Simulation summary

[r²SCAN shifted to the HSE06 gap] CdO (Fm-3m): direct contribution to the absorption coefficient at 589 nm = 0.00 per μm, theoretical maximum power conversion efficiency of a 0.5 μm thick solar cell from direct absorption = 4.8 %
[r²SCAN+U shifted to the HSE06 gap] BiMn3O8 (P4332): direct contribution to the absorption coefficient at 589 nm = 0.53 per μm, theoretical maximum power conversion efficiency of a 0.5 μm thick solar cell from direct absorption = 13.6 %
[r²SCAN shifted to the HSE06 gap+SOC] Cs2AgBiI6 (Fm-3m): direct contribution to the absorption coefficient at 589 nm = 22 per μm, theoretical maximum power conversion efficiency of a 0.5 μm thick solar cell from direct absorption = 13.5 %
[r²SCAN+U shifted to the HSE06 gap] Li₂FeBr₄ (Cmmm, #65): direct contribution to the absorption coefficient at 589 nm = 0.00 per μm